Computed values

r2SCAN predicts that AlW3N6 in C2/m has a rigidity modulus of 226 GPa and a Young's modulus of 550 GPa.
r2SCAN predicts that tetragonal CuRuTiW in P4mm has a formation energy per atom of -0.1 eV/atom.
HSE06 gives orthorhombic F$_{6}$Pb$_{2}$Ra in Immm a total magnetic moment per atom of 0.0 μB per atom.
In experiments on AgGaS2 (I-42d), the band gap is 2.64 eV (300 K, direct, absorption). HSE06@PBE gives chalcopyrite AgGaS$_{2}$ in I$\bar{4}$2d a calculated E$_{gap}$ of 2.2 eV.